First-principles data

formula	symmetry	method	remark	result
SrAlSiH	P-3m1	r²SCANh	-	total magnetic moment 0.00 μB per formula unit
CoIr2In3	P-3m1	PBEsol+SOC	another spin order may be lower	total magnetic moment per formula unit 0.79 μB